Q: What does DFT (r2SCAN) give for monoclinic Ge$_{5}$Si$_{11}$ in Cm?
A: The average on-site force constant of Ge is 203 N/m and the average on-site force constant of Si is 215 N/m.

Q: What does r²SCAN+U+rVV10 give for rhombohedral chromium triiodide?
A: The average on-site force constant of Cr is 142 N/m and the average on-site force constant of I is 72 N/m.

Task: estimate the DFT (r2SCAN) result for Sc3InN2 in P63/mmc.
Answer: average on-site force constant of Sc 201 N/m, average on-site force constant of In 77 N/m and average on-site force constant of N 181 N/m

Q: What does r²SCAN+U give for Mg2NiO3 in C2/m?
A: The average on-site force constant of Mg is 189 N/m, the average on-site force constant of Ni is 206 N/m and the average on-site force constant of O is 195 N/m.

Q: What does r²SCAN+rVV10 give for monoclinic C$_{2}$H$_{6}$N$_{4}$O in P2$_{1}$/c?
A: The average on-site force constant of C is 909 N/m, the average on-site force constant of H is 255 N/m, the average on-site force constant of O is 405 N/m and the average on-site force constant of N is 763 N/m.

Q: What does DFT (r2SCAN) give for AgCu2PS4 in I-42m?
A: The average on-site force constant of Ag is 49 N/m, the average on-site force constant of Cu is 58 N/m, the average on-site force constant of P is 298 N/m and the average on-site force constant of S is 157 N/m.

Q: What does r²SCAN+rVV10 give for tetragonal MgBeSn$_{2}$As$_{4}$ (magnesium beryllium tin arsenide) in I-4?
A: The average on-site force constant of Mg is 110 N/m, the average on-site force constant of Be is 105 N/m, the average on-site force constant of Sn is 168 N/m and the average on-site force constant of As is 150 N/m.

Task: estimate the DFT (r2SCAN) result for monoclinic Mg$_{3}$ZnO$_{4}$ (magnesium zinc oxide) in Cm.
Answer: average on-site force constant of Mg 220 N/m, average on-site force constant of Zn 175 N/m and average on-site force constant of O 211 N/m